{"compound": "BaP₈ (010) surface", "space_group": "No. 2", "system": "terminated by P over BaP₂", "method": "r2SCAN", "theoretical surface electronic gap [eV]": 0.00}